First-principles data

YMoB4 (100) surface (space group Pbam, No. 55), terminated by B (out of YMoB), with B, YMo (out of YMoB), B, B, B, B, YMoB, B, B, YMoB and B beneath, from the bulk band edges | DFT-HSE06 | surface ionization potential: 4.6 eV
BeAl2S4 (space group I-4, No. 82) | DFT-r2SCAN | Be–S nearest-neighbor distance: 2.14 Å | Al–S nearest-neighbor distance: 2.26 Å
La-Hf-Al-O glass (cation ratio La:Hf:Al = 58:33:9) | r2SCAN+rVV10 (remark: a learned potential made the glass) | material density: 6.998 g/cm^3 | Young modulus: 100.261 GPa | avg. CN of cations: 6.321 | average nearest-neighbor bond length: 2.316 Å | E_form: -3.710 eV/atom
CaTaRh (space group P4/nmm, No. 129) | DFT-r2SCAN | DOS(EF): 0.56 per eV per atom
LiCuPaS3 (space group P2_1/m, No. 11) | DFT-HSE06 | largest sphere-integrated Pa moment magnitude: 0.86 μB
BaSbO2Cl (space group Cmcm) | r2SCAN+rVV10 | D_calc: 5.27 g/cm^3 | E_hull (compound itself excluded from the hull): -58 meV per atom | cohesive energy: 4.80 eV/atom
TlFe(PO4)2 (space group C2/m, No. 12) | DFT-HSE06 | largest sphere-integrated Fe moment magnitude: 4.04 μB
Sr2Ge3O8 (space group C2/m, No. 12) | an optimally tuned hybrid with spin-orbit coupling | theoretical energy band gap: 5.8 eV
MnPt7 (space group Fm-3m, No. 225) | PBEsol+DMFT at 600 K with a fixed double counting | percentage of magnetic-ion-derived states at the poorer edge of the DMFT gap Eg, reported as 0 if Eg is zero or set by a wide band: 0.00 %
Mg2TeSe (space group P-4m2), (112) surface | DFT-r2SCAN | E_surf: 0.4 J/m^2
hexagonal GdH3 (space group P-3c1, No. 165) | DFT-r2SCAN | elastic stiffness C11: 185 GPa | elastic stiffness C12: 51.4 GPa | elastic stiffness C13: 17.0 GPa | elastic stiffness C33: 169 GPa | elastic stiffness C44: 36.9 GPa | elastic stiffness C14: -1.0 GPa
BaZnAl3 (space group I-4m2, No. 119) | DFT-HSE06 | E_form: -0.3 eV/atom
CuIn3P2Te2 (space group P-4m2, No. 115), Cu vacancy, in the growth that favours it most | r2SCAN+rVV10 with HSE06 band edges | formation energy for EF in the middle of the band gap: 0.29 eV
CaH2 (space group Fm-3m, No. 225), +0.5% biaxial strain in the (001) plane | LAK | ΔE vs. the undeformed cell: 0.368 meV per atom | mean in-plane stress σ∥ (positive = tensile): 0.598 GPa
Er4Sb3 (space group I-43d) | r2SCAN+rVV10 | reflectance dip wavelength: 560 nm | reflectivity at the dip wavelength: 32 %
Ca3PuS4 (space group P4/mmm, No. 123) | DFT-HSE06 | theoretical energy band gap: 0.0 eV
Hf3PdPt2ZnIn2 (space group Amm2, No. 38) | DFT-r2SCAN | color coordinate L*: 78 | CIELAB a*: 1 | yellowness (b*): 1 | C*ab: 2
CaNi4Au8 (space group I4/mmm, No. 139) | DFT-r2SCAN | Bader partial charge averaged over Ca sites: 1.49 e | Bader partial charge averaged over Ni sites: 0.25 e | Bader partial charge averaged over Au sites: -0.31 e
Bi6IrO12 (space group R-3, No. 148) | DFT-r2SCAN | Néel temperature: 193 K | magnetic transition temperature from mean-field theory (MFT): 265 K | ΘCW: -284 K | magnon energy bandwidth: 53 meV | largest spin-wave velocity: 32 km/s
Ba5Nb4O15 (space group P-3m1), electrons | r2SCAN with spin–orbit coupling | S (600 K, doping 1e+18 cm⁻³): -721 uV/K | S (600 K, doping 1e+19 cm⁻³): -524 uV/K | S (600 K, doping 1e+20 cm⁻³): -332 uV/K | S (600 K, doping 1e+21 cm⁻³): -166 uV/K
BaGaCuS3 (space group Cmcm, No. 63), on the lattice of BaScCuS3 | DFT-r2SCAN | theoretical energy band gap: 0.0 eV
La2Hf2O7 (space group Cmc2_1, No. 36), start: HSE06 | G₀W₀@HSE06 with spin-orbit coupling | theoretical energy band gap: 6.7 eV [experimental value: La2Hf2O7 (Fd-3m): band gap 5.6 eV (film, photoconductivity)]
Rb3TaBr2F6 (space group C2/m, No. 12) | r2SCAN shifted to the HSE06 gap | refractive index at 589 nm for light polarized along a: 1.48 | real part of the refractive index for E ∥ b at 589 nm: 1.49 | refractive index along the c axis at 589 nm: 1.50
TiIrZnAl (space group F-43m, No. 216) | GW (G₀W₀@r2SCAN) | theoretical smallest valence-to-conduction band separation at the same k-point: 1.05 eV | quasiparticle weight at the valence band maximum: 0.74 | QP weight at the CBM: 0.74 | theoretical direct gap Eg,dir with spin-orbit coupling included: 0.99 eV